Ce-Co-Ni compound Ce2Co15Ni2 [R-3m] by r2SCAN+DMFT at 600 K with a fixed double counting and no 4f levels on trivalent Ce, paramagnetic, from the conductivity under 0.5 eV → ħω_p (DMFT, σ(ω) integrated from 0 to 0.5 eV) 5.13 eV